[r2SCAN] Fe6SnSi (space group P4/mmm): net spin moment (with spin-orbit coupling) = 14.90 μB per formula unit
[r2SCAN] Hf₂₇P₁₆ (space group Immm): net spin moment (with spin-orbit coupling) = 0.75 μB per formula unit
[r2SCAN] Y₃Ni₈Sn (space group R3m): net spin moment (with spin-orbit coupling) = 0.22 μB per formula unit
[r2SCAN] Ca₃La₃Sn₄ (space group Amm2): net spin moment (with spin-orbit coupling) = 1.13 μB per formula unit
[r2SCAN] Rb₂WMoN₄ (space group I-4): net spin moment (with spin-orbit coupling) = 0.24 μB per formula unit
[r2SCAN] Ba₃Ta₂N₅F₂ (space group I4/mmm): net spin moment (with spin-orbit coupling) = 0.67 μB per formula unit
[r2SCAN] Sc₁₀Sb₃As₃ (space group P-62m): net spin moment (with spin-orbit coupling) = 2.52 μB per formula unit
[r2SCAN] Y2AuN (space group Cmcm): net spin moment (with spin-orbit coupling) = 0.39 μB per formula unit